YBiO2(TeO3) in Cm, #8 | r2SCAN | unit cell volume: 245.1 Å³ | number of atoms in the cell: 16